DFT results

Q: What does DFT (r2SCAN) give for IrRhHf2Ge2 (Pmc21, no. 26)?
A: The number of electrons in occupied 5d states per Hf atom is 3.0, the centre of gravity of the occupied Hf 5d states with respect to the Fermi energy is -2.82 eV, the number of electrons in occupied 4d states per Rh atom is 8.3, the centre of gravity of the occupied Rh 4d states with respect to the Fermi energy is -3.15 eV, the number of electrons in occupied 5d states per Ir atom is 8.0 and the centre of gravity of the occupied Ir 5d states with respect to the Fermi energy is -3.40 eV.

Task: estimate the DFT (r2SCAN) result for the (010) AuTa4 surface (Fmmm, no. 69) (9.0 Å thick film).
Answer: ⟨dNN⟩ 2.785 Å, distance between the top and bottom atomic planes of the slab 6.748 Å and minimum atomic pair distance r_min 2.761 Å

Task: estimate the r2SCAN with HSE06 band edges result for substitutional nitrogen on the oxygen site in Ti3WP6O24 (R3, no. 146) (9b (0.18, 0.72, 0.83)).
Answer: 0–0 transition energy for hole capture starting from charge state -1 2.28 eV, E_rel (h⁺ capture at q = -1) 1.14 eV, mean phonon energy ħω for hole capture at q = -1 78 meV, Huang–Rhys factor S (lower bound, hole capture, q = -1) 14.7, classical energy barrier for hole capture by multiphonon emission at charge -1 0.29 eV and PL peak position for radiative hole capture by the -1 charge state 1.14 eV

Task: estimate the PET-OMat-S (machine-learned potential) result for HfAg2SO6 (Fm-3m, no. 225).
Answer: cell volume per atom 10.8 A^3/atom

Task: estimate the DFT (r2SCAN) result for Mn8VHf3 (P3m1, no. 156).
Answer: magnetic moment per atom 0.00 Bohr magnetons per atom

Q: What does r2SCAN+rVV10 give for NiAl(110) on TaN(001) (rock salt structure)?
A: The interfacial distance is 2.05 Å.

Q: What does PET-OMat-S (machine-learned potential) give for Cu4SnSiS6 (Cm) (-2.4% biaxial strain in the (001) plane)?
A: The lowest optical-branch frequency at the BZ center (negative for an imaginary mode) is 59.02 1/cm.

Task: estimate the r2SCAN shifted to the HSE06 gap result for PaNdN2Se (I4mm, no. 107) (remark: 4f levels left out).
Answer: computed absorption threshold measured from the band-gap energy 0.19 eV, energy at which direct absorption first reaches 10 per micrometre 3.03 eV, α_direct at λ = 589 nm 0.00 per μm and maximum theoretical PV efficiency for a 0.5-micrometer-thick absorber (direct absorption only) 9.3 %